crystal & symmetry & theory & result \\
\hline
CaVO(AsO$_4$) & #4 & r2SCAN meta-GGA & electron density of states mass 6.4 m_e; effective density of conduction states at 300 K 4e+20 per cm³; distance to the next conduction band of its spin 0.00 eV; distance to the conduction bottom of the other spin 0.44 eV; hole mass 1.5 m_e; hole density of states mass 4.6 m_e \\
AuIn$_5$Se$_8$ & #5 & r²SCAN+rVV10 & electron density of states mass 0.10 m_e; effective density of conduction states at 300 K 8.5e+17 per cm³; distance to the next conduction band 0.98 eV; hole mass 0.63 m_e; hole density of states mass 0.77 m_e; effective density of valence states at 300 K 1.7e+19 per cm³ \\
Sr(BrO$_3$)$_2$·H$_2$O & #15 & r2SCAN meta-GGA & electron density of states mass 3.2 m_e; effective density of conduction states at 300 K 1.4e+20 per cm³; distance to the next conduction band 0.22 eV; hole mass 8.2 m_e; hole density of states mass 12 m_e; effective density of valence states at 300 K 1e+21 per cm³ \\
K3CeDy3S8 & R-3m & r²SCAN+rVV10 & electron density of states mass 32 m_e; effective density of conduction states at 300 K 4.5e+21 per cm³; distance to the next conduction band 0.17 eV; hole mass 1.4 m_e; hole density of states mass 2.8 m_e; effective density of valence states at 300 K 1.2e+20 per cm³ \\
Cs$_2$Cd$_2$S$_3$ & #12 & r²SCAN+rVV10 & electron density of states mass 0.30 m_e; effective density of conduction states at 300 K 4.2e+18 per cm³; distance to the next conduction band 1.35 eV; hole mass 1.6 m_e; hole density of states mass 3.4 m_e; effective density of valence states at 300 K 1.6e+20 per cm³ \\
C$_{24}$H$_{22}$FeN$_4$O$_2$ & #2 & r²SCAN+rVV10 & electron density of states mass 5.3 m_e; effective density of conduction states at 300 K 3.1e+20 per cm³; distance to the next conduction band 0.10 eV; hole density of states mass 20 m_e; effective density of valence states at 300 K 2.3e+21 per cm³; distance to the next valence band 0.06 eV \\
Cs$_2$MoO$_2$S$_2$ & #15 & r²SCAN+rVV10 & electron density of states mass 4.4 m_e; effective density of conduction states at 300 K 2.3e+20 per cm³; distance to the next conduction band 0.30 eV; hole mass 2.2 m_e; hole density of states mass 4.5 m_e; effective density of valence states at 300 K 2.4e+20 per cm³ \\
ScWN3 & P21/m & r2SCAN meta-GGA & electron density of states mass 0.80 m_e; effective density of conduction states at 300 K 1.8e+19 per cm³; distance to the next conduction band 1.03 eV; hole mass 2.4 m_e; hole density of states mass 5.6 m_e; effective density of valence states at 300 K 3.3e+20 per cm³ \\